First-principles data

r2SCAN meta-GGA gives the yttrium nickel silicide Y6NiSi2 (P-62m) a unit cell volume (9 atoms) of 223.2 Å³ and a volume per atom of 24.80 Å³.
r2SCAN meta-GGA predicts that the calcium nitride Ca3N2 (P-3m1) has a unit cell volume (5 atoms) of 85.65 Å³.
DFT (PBEsol) predicts that Ca2MgCu4Ga3 (P-4m2) has a unit cell volume of 177.5 Å³ and a number of formula units Z of 1.
r2SCAN meta-GGA gives AlB2GaP4 (Amm2) a unit cell volume (16 atoms) of 251.9 Å³.
SevenNet-l3i5+D3(BJ) (machine-learned potential) predicts that Ba2ClP (R-3m) has a unit cell volume (hexagonal axes) of 414.8 Å³ and a number of formula units Z of 3.
r2SCAN meta-GGA gives the yttrium scandium aluminum nitride YSc2Al2N5 (Cm) a unit cell volume (Z = 2) of 218.6 Å³.
PET-OMat-S (machine-learned potential) predicts that Hf3Rh2In3 (P-62m) has a unit cell volume (8 atoms) of 159.4 Å³.
PET-OMat-S (machine-learned potential) gives GeNi6Se8Sn (Imm2) a unit cell volume of 672.2 Å³, a number of formula units Z of 2 and a volume per atom of 21.01 Å³.
PET-OMat-S (machine-learned potential) gives Hf4ZnAlN2 (P-6m2) a unit cell volume of 126.4 Å³ and a number of atoms in the cell of 8.
r2SCAN meta-GGA predicts that Ag6Al4Ge2O12Sr (Cm) has a unit cell volume (50 atoms) of 633.5 Å³.
PET-OMat-S (machine-learned potential) gives AuIn2 (P4/nmm) (remark: doubtful: it relaxed to a cell whose proportions differ from the given one's by over 8%) a unit cell volume of 144.3 Å³ and a number of formula units Z of 2.
PBEsol+U predicts that BaTiO3 (Amm2) (remark: doubtful) has a unit cell volume (10 atoms) of 129.6 Å³.
r2SCAN meta-GGA gives the manganese ruthenium phosphide MnRuP4 (P2/m) (remark: doubtful) a unit cell volume (6 atoms) of 86.78 Å³.
r2SCAN meta-GGA predicts that SnSSe (Cc) has a unit cell volume of 368.6 Å³ and a number of formula units Z of 4.
r2SCAN meta-GGA gives padmaite (BiPdSe) a unit cell volume of 274.3 Å³, a number of atoms in the cell of 12 and a volume per atom of 22.86 Å³.
r2SCAN meta-GGA predicts that the Ta-W-Rh compound TaW2Rh (Fm-3m) has a unit cell volume (Z = 4) of 255.9 Å³.